r²SCAN+rVV10, from the Fermi surface gives tetragonal ordered In₀.₅Ga₀.₅Bi (space group I4̄2d, tetragonal) an average Drude plasma frequency of 0.59 eV. r²SCAN+rVV10 gives TlIn5I6 (space group C2/m) an electric field gradient Vzz at Tl of -0.24 ×10²¹ V/m² and a ηQ(Tl) of 0.13. HSE06 + SOC predicts that electron transport in monoclinic Sc₂S₃ (space group C2/c, monoclinic) has a thermopower S with 1e+18 carriers/cm³ at 600 K of -580 uV/K, a thermopower S with 1e+19 carriers/cm³ at 600 K of -386 uV/K, a thermopower S with 1e+20 carriers/cm³ at 600 K of -215 uV/K and a thermopower S with 1e+21 carriers/cm³ at 600 K of -76 uV/K. PET-OMat-S (machine-learned potential) predicts that tetragonal Ru₄Ir₄Co (space group I4/mmm, tetragonal) has an elastic modulus C44 of 245.0 GPa, a Poisson's ratio from the Hill-averaged bulk and shear moduli of 0.227, a longitudinal sound velocity vl (polycrystalline) of 5.836 km/s, an aggregate shear-wave velocity VS of 3.469 km/s and a Debye temperature ΘD from the average sound velocity of 477.0 K.